DFT results

crystal  space group  theory  result
HfPt2  Fmmm, no. 69  TM  unit cell volume 201.9 Å³; number of formula units Z 4
CaSe4Y2  Cmcm, no. 63  r2SCAN+rVV10  unit cell volume 745.6 Å³; number of atoms in the cell 28
MgIn2S4  Fd-3m  DFT-PBE  unit cell volume 1292 Å³; number of atoms in the cell 56
Cd4SSe4Zn  Imm2, no. 44  SCAN+rVV10  unit cell volume 527.3 Å³; number of formula units Z 2; volume per atom 26.37 Å³
Pt4Ag  P-1  PET-OMat-S (machine-learned potential)  unit cell volume (5 atoms) 79.66 Å³; volume per atom 15.93 Å³
Cd4SnTe5  I4/mmm  DFT-r2SCAN  unit cell volume (20 atoms) 576.5 Å³; volume per atom 28.82 Å³
Ag2MgY  Fm-3m, no. 225  PET-MAD-S 1.6 (machine-learned potential)  unit cell volume 342.1 Å³; number of formula units Z 4
Mo4Pd5Pt3  C2  DFT-r2SCAN  unit cell volume (Z = 2) 359.3 Å³; volume per atom 14.97 Å³
ordered CaSe0.5Te0.5  R3m, no. 160  DFT (LDA)  unit cell volume (hexagonal axes) 446.4 Å³; number of atoms in the cell 12
AuO2Sr  R-3m, no. 166  SevenNet-0 (machine-learned potential)  unit cell volume (hexagonal axes, 12 atoms) 245.8 Å³; volume per atom 20.49 Å³
Hf2Zr3Sb3  P63/mcm  DFT-r2SCAN  unit cell volume 355.7 Å³; number of atoms in the cell 16
BaF4V  Cmc21, no. 36  r2SCAN+U  unit cell volume (Z = 4) 371.8 Å³